Task: estimate the r2SCAN+U result for Rb2NaCeF6 (Fm-3m).
Answer: cell volume 740.4 Å³ and number of formula units Z 4

Q: What does HSE06 give for CdO<sub>6</sub>SeTi (P312)?
A: The unit-cell volume is 103.7 Å³, the number of atoms in the cell is 9 and the volume per atom is 11.53 Å³.

Task: estimate the r²SCAN result for MgZn3Se3Te (Imm2).
Answer: volume of the unit cell 802.4 Å³, number of formula units Z 4 and volume per atom 25.08 Å³

Q: What does PBE+D3 give for magnesia?
A: The unit cell volume (8 atoms) is 76.53 Å³ and the volume per atom is 9.566 Å³.

Task: estimate the rev-vdW-DF2 result for Cl<sub>5</sub>I<sub>3</sub>Si<sub>3</sub> (P1).
Answer: conventional cell volume 377.3 Å³ and number of formula units Z 1

Q: What does BLYP give for C<sub>2</sub>TiV (P6<sub>3</sub>/mmc)?
A: The cell volume is 79.14 Å³ and the number of atoms in the cell is 8.

Task: estimate the r²SCAN result for AsHf (Fm-3m).
Answer: conventional cell volume 156.7 Å³ and number of formula units Z 4

Q: What does r²SCAN give for Ba<sub>2</sub>BiNbO<sub>6</sub> (I4/m)?
A: The conventional cell volume (Z = 2) is 315.2 Å³.

Task: estimate the r2SCAN+rVV10 result for BiSe<sub>6</sub>Sm<sub>2</sub>Tl<sub>3</sub> (C2/m).
Answer: volume of the conventional unit cell 710.2 Å³ and number of formula units Z 2

Task: estimate the PBEsol result for cubic perovskite cesium calcium fluoride (Pm-3m).
Answer: volume of the conventional unit cell (Z = 1) 90.98 Å³ and volume per atom 18.20 Å³

Q: What does r2SCAN+rVV10 give for IrO<sub>6</sub>P<sub>2</sub> (C2/c)?
A: The unit cell volume is 899.3 Å³, the number of formula units Z is 8 and the volume per atom is 12.49 Å³.

Q: What does r²SCAN give for PbAl2ZrO6 (I-42m)?
A: The unit cell volume (Z = 2) is 206.9 Å³.

Task: estimate the rev-vdW-DF2 result for LaPdSiSn<sub>2</sub> (I4mm).
Answer: cell volume V (Z = 2) 238.0 Å³

Q: What does r²SCAN give for N<sub>2</sub>SrZn<sub>2</sub> (P-3m1)?
A: The conventional cell volume is 67.06 Å³ and the number of atoms in the cell is 5.

Task: estimate the r²SCAN result for PtSi<sub>2</sub>Zr<sub>2</sub> (Immm).
Answer: unit cell volume (Z = 2) 169.2 Å³

Q: What does SOGGA give for NbSn<sub>4</sub>Ta (I422)?
A: The volume of the conventional unit cell is 258.9 Å³ and the number of formula units Z is 2.

Task: estimate the r²SCAN result for the Sr-La-Ni compound Sr2LaNi (P4mm, tetragonal).
Answer: cell volume 142.0 Å³ and number of atoms in the cell 4

Task: estimate the r²SCAN result for S<sub>2</sub>SnZr (P6<sub>3</sub>/mmc).
Answer: conventional cell volume (Z = 2) 189.3 Å³

Q: What does r²SCAN give for InNTi<sub>2</sub> (R-3m)?
A: The cell volume V (hexagonal axes) is 354.0 Å³ and the number of atoms in the cell is 24.

Task: estimate the LDA result for TiSi2-type titanium digermanide.
Answer: cell volume V 366.3 Å³ and number of atoms in the cell 24

Task: estimate the SevenNet-l3i5 (machine-learned potential) result for RuCoNi2 (R-3m).
Answer: volume of the conventional unit cell (hexagonal axes, 12 atoms) 140.2 Å³

Q: What does PBEsol give for HfO<sub>4</sub>Pt (I4<sub>1</sub>md)?
A: The cell volume (Z = 4) is 281.0 Å³.

Task: estimate the PET-OMat-S+D3(BJ) (machine-learned potential) result for CsSrCl3 (P4/mbm).
Answer: volume of the conventional unit cell 352.0 Å³ and number of atoms in the cell 10

Q: What does PBEsol give for CoPtSi (P4/nmm)?
A: The cell volume is 74.71 Å³ and the number of formula units Z is 2.

Q: What does HSE06 give for B<sub>2</sub>Rh<sub>3</sub>Sc (P6/mmm)?
A: The unit cell volume (Z = 1) is 74.35 Å³ and the volume per atom is 12.39 Å³.

Q: What does PET-OMAD-S (machine-learned potential) give for AlPd<sub>7</sub> (I4/mmm)?
A: The volume of the conventional unit cell is 229.9 Å³, the number of atoms in the cell is 16 and the volume per atom is 14.37 Å³.

Task: estimate the HISS result for GaHfV (Imma).
Answer: unit cell volume 196.4 Å³ and number of atoms in the cell 12

Task: estimate the LDA result for CaI<sub>6</sub>In<sub>2</sub>Pb (R3).
Answer: cell volume (hexagonal axes) 1223 Å³ and number of formula units Z 3

Task: estimate the MACE-MPA-0 (machine-learned potential) result for GaIn<sub>5</sub>P<sub>4</sub>Sb<sub>2</sub> (C222).
Answer: volume of the unit cell (24 atoms) 684.4 Å³

Task: estimate the optB88-vdW result for C14 Laves phase Fe<sub>2</sub>Ta.
Answer: unit cell volume (Z = 4) 152.6 Å³

Q: What does SevenNet-0 (machine-learned potential) give for BiLaSr (Imm2)?
A: The cell volume V (Z = 4) is 445.4 Å³.

Task: estimate the r²SCAN result for Al<sub>3</sub>BC<sub>4</sub>Si (R3m).
Answer: unit cell volume (hexagonal axes) 299.2 Å³ and number of atoms in the cell 27